Within PBEsol+DMFT, RhAg3Zn4 (P4/mmm) is found to have a Sommerfeld coefficient γ of 5.360 mJ/(mol K²). CaYRh6B4 (Pmmm, orthorhombic) was studied in r2SCAN meta-GGA, where its convex hull distance ΔE_hull equals 16 meV/atom, its E_coh equals 6.02 eV/atom, its DOS(EF) equals 0.36 per eV per atom, its bare electronic specific heat coefficient γ equals 10.3 mJ/(mol K²) and its crystallographic density Dx equals 8.38 g/cc. Within r2SCAN meta-GGA, Cs2PtHg (P-3m1) is found to have a convex hull distance ΔE_hull of 0.0 meV/atom, an E_coh of 2.13 eV/atom, a DOS(EF) of 0.35 per eV per atom, a bare electronic specific heat coefficient γ of 3.28 mJ/(mol K²), a crystallographic density Dx of 6.71 g/cc and a formation energy per atom including spin-orbit coupling of -0.242 eV/atom. LaNb2Os2 (I4/mmm, tetragonal) was studied in r2SCAN meta-GGA, where its convex hull distance ΔE_hull equals 0.0 meV/atom, its E_coh equals 6.88 eV/atom, its DOS(EF) equals 0.62 per eV per atom, its bare electronic specific heat coefficient γ equals 7.35 mJ/(mol K²), its crystallographic density Dx equals 11.09 g/cc and its formation energy per atom including spin-orbit coupling equals -0.273 eV/atom. LiCm2IrO6 (P21/c, monoclinic) was studied in r2SCAN meta-GGA, where its convex hull distance ΔE_hull equals 0.0 meV/atom, its E_coh equals 5.79 eV/atom, its DOS(EF) equals 0.16 per eV per atom, its bare electronic specific heat coefficient γ equals 0.47 ×10⁻⁴ k_B/K per atom, its crystallographic density Dx equals 11.04 g/cc and its M_tot equals 12 μB per formula unit. Within r2SCAN meta-GGA, AuRhO2 (R-3m, rhombohedral) is found to have a minimum optical phonon frequency ω_min at the Γ point (imaginary modes negative) of 107.2 1/cm, a mean linear expansion coefficient α at 300 K of 5.603 ×10⁻⁶ K⁻¹, a linear thermal expansivity normal to the c-axis at 300 K of 4.827 ×10⁻⁶ K⁻¹, a linear thermal expansion coefficient parallel to the c axis at 300 K of 7.156 ×10⁻⁶ K⁻¹, an average Grüneisen parameter at 300 K of 1.235 and an isobaric heat capacity at 300 K of 76.44 J/(mol K). Within r2SCAN meta-GGA, LaPdAlN (P4/nmm, tetragonal) is found to have a convex hull distance ΔE_hull of 49 meV/atom, an E_coh of 5.30 eV/atom, a DOS(EF) of 0.33 per eV per atom, a bare electronic specific heat coefficient γ of 3.08 mJ/(mol K²) and a crystallographic density Dx of 6.80 g/cc. Within PBEsol+DMFT, TiCo3Ni5 (Imm2) is found to have a Sommerfeld coefficient γ of 125.55 mJ/(mol K²). Within r2SCAN meta-GGA, EuY4S5 (R-3m, rhombohedral) is found to have a convex hull distance ΔE_hull of 0.0 meV/atom, an E_coh of 5.65 eV/atom, a DOS(EF) of 0.40 per eV per atom, a bare electronic specific heat coefficient γ of 9.5 mJ/(mol K²) and a crystallographic density Dx of 5.10 g/cc. Within r2SCAN meta-GGA, YTi (Pbcm, orthorhombic) is found to have a convex hull distance ΔE_hull of 94 meV/atom, an E_coh of 4.31 eV/atom, a DOS(EF) of 0.18 per eV per atom, a bare electronic specific heat coefficient γ of 0.84 mJ/(mol K²) and a crystallographic density Dx of 4.42 g/cc. Ta4Mo3 (P6/mmm, hexagonal) was studied in PBEsol+DMFT, where its Sommerfeld coefficient γ equals 17.416 mJ/(mol K²). CaYCuSi3 (Fmmm, orthorhombic) was studied in r2SCAN meta-GGA, where its convex hull distance ΔE_hull equals 17 meV/atom, its E_coh equals 4.68 eV/atom, its DOS(EF) equals 0.34 per eV per atom, its bare electronic specific heat coefficient γ equals 4.86 mJ/(mol K²) and its crystallographic density Dx equals 3.96 g/cc.